Calculated properties

Crystal	Space group	Theory	Remark	Result
Hf2Se6Zr	Cm, no. 8	DFT (r2SCAN)	-	cell volume V (Z = 2) 464.1 Å³
CaLuC4	C2/m	DFT (r2SCAN)	-	conventional cell volume 167.8 Å³; number of atoms in the cell 12
CoOsS4	P21/c, no. 14	DFT (r2SCAN)	-	conventional cell volume 175.4 Å³; number of atoms in the cell 12
TaV2	Cmcm	HSEsol+SOC	-	cell volume V (Z = 4) 173.2 Å³
SnGe4O9	C2	DFT (r2SCAN)	-	cell volume V (Z = 2) 358.4 Å³; volume per atom 12.80 Å³
AlIn3P4	Cm, no. 8	DFT (PBE)	-	unit cell volume (16 atoms) 396.9 Å³
Ga2Mg2S2Se3	P-3m1, no. 164	r2SCAN+rVV10	-	volume of the unit cell (9 atoms) 198.0 Å³
orpiment (As2S3)	P21/c	BEEF-vdW	doubtful: it relaxed to a cell whose proportions differ from the given one's by over 8%	unit cell volume 559.0 Å³; number of atoms in the cell 20; volume per atom 27.95 Å³
CGe2Si2Zr	Cm, no. 8	PET-OMAD-S (machine-learned potential)	-	conventional cell volume 212.7 Å³; number of atoms in the cell 12
CsF2H	P63/mmc, no. 194	Hartree-Fock	-	unit cell volume (8 atoms) 203.1 Å³; volume per atom 25.38 Å³
rock salt BrNa	Fm-3m, no. 225	PBE+D3(BJ)	-	cell volume V (8 atoms) 205.9 Å³
cubic HfO3Sr	Pm-3m, no. 221	MACE-MPA-0 (machine-learned potential)	-	volume of the unit cell (5 atoms) 70.98 Å³; volume per atom 14.20 Å³
AlCo5Ni6	Immm, no. 71	EAM (force field)	-	cell volume V 272.9 Å³; number of formula units Z 2
SrPd6Sn	P4/mmm	DFT (r2SCAN)	-	volume of the conventional unit cell 277.0 Å³; number of formula units Z 2
Al2Fe3Si	P-3m1, no. 164	DFT (PBEsol)	-	conventional cell volume (6 atoms) 65.71 Å³
marcasite-type RuSb2	Pnnm	rev-vdW-DF2	-	volume of the conventional unit cell 134.8 Å³; number of atoms in the cell 6
O9Pb3Ti2Zr	P4mm, no. 99	DFT (PBEsol)	-	unit cell volume 196.8 Å³; number of atoms in the cell 15
rock salt IRb	Fm-3m, no. 225	DFT (r2SCAN)	-	volume of the conventional unit cell 405.9 Å³; number of formula units Z 4
Br4InY	I41/a, no. 88	optB86b-vdW	-	volume of the conventional unit cell (Z = 4) 823.4 Å³; volume per atom 34.31 Å³
CGeSi8Sn6	Cm, no. 8	DFT (PBEsol)	-	conventional cell volume (32 atoms) 759.0 Å³
CHf3N2	Fmmm, no. 69	DFT (r2SCAN)	-	cell volume V 285.5 Å³; number of atoms in the cell 24
Al2NiPt	P4/mmm, no. 123	DFT-LDA	-	volume of the conventional unit cell 50.74 Å³; number of atoms in the cell 4
O5TaV	I4mm, no. 107	PET-MAD-S 1.6 (machine-learned potential)	-	unit-cell volume (14 atoms) 236.7 Å³
B2SeY	I4/mmm, no. 139	DFT (PBE)	-	cell volume 250.4 Å³; number of formula units Z 4
MgCdTe2	I-42d	PET-OMAD-S (machine-learned potential)	-	conventional cell volume 540.3 Å³; number of formula units Z 4
rhombohedral AlLaO3	R-3c, no. 167	r2SCAN+rVV10	-	unit cell volume (hexagonal axes) 324.1 Å³; number of formula units Z 6
CuHf4In2	Cmmm, no. 65	DFT (r2SCAN)	-	volume of the conventional unit cell (Z = 2) 281.1 Å³
Ni2Y4Zn5	P2/m, no. 10	DFT (r2SCAN)	-	volume of the conventional unit cell (Z = 1) 219.8 Å³
HI3Zr	Ima2, no. 46	r2SCAN+rVV10	-	unit cell volume 840.2 Å³; number of atoms in the cell 20
HfSi3Ti2	C2/c, no. 15	DFT (r2SCAN)	-	unit cell volume 372.8 Å³; number of atoms in the cell 24; volume per atom 15.53 Å³
GaV3O9	C2/c	DFT (r2SCAN)	-	unit cell volume (52 atoms) 779.5 Å³
Ba8Pt3Pd2	C2/m	DFT (PBEsol)	-	unit-cell volume (26 atoms) 991.5 Å³